orthorhombic SeSiZr2 (Cmcm, no. 63)
functional: DFT (r2SCAN)
volume of the conventional unit cell: 304.5 Å³
number of atoms in the cell: 16
volume per atom: 19.03 Å³

cubic Cr4InNiSe8 (F-43m, no. 216)
functional: DFT (r2SCAN)
volume of the conventional unit cell: 1192 Å³
number of atoms in the cell: 56

CdHg4Se5 (Imm2)
functional: DFT (r2SCAN)
volume of the conventional unit cell (20 atoms): 590.8 Å³

BiIrS (P213)
functional: DFT (r2SCAN)
volume of the conventional unit cell (12 atoms): 236.6 Å³